Calculated properties

Crystal & Symmetry & System & Method & Result \\
\hline
monoclinic CuGaOS & P2$_{1}$/c & Na at an interstitial site & the study of a defect (r2SCAN, against HSE06's band edges) & mid-gap defect formation energy in the most favourable chemical-potential limit 0.96 eV; interstitial formation energy at mid-gap (elemental reference) -1.06 eV \\
cubic Al$_{8}$SbAs$_{7}$ & F$\bar{4}$3m & substitutional Sn on the Sb site & the study of a defect (r2SCAN, against HSE06's band edges, with one trapped carrier's self-interaction removed) & mid-gap defect formation energy in the most favourable chemical-potential limit 1.23 eV; defect formation energy E$_{f}$ (most stable site, E$_{F}$ at mid-gap, growth conditions favoring the defect) 1.23 eV \\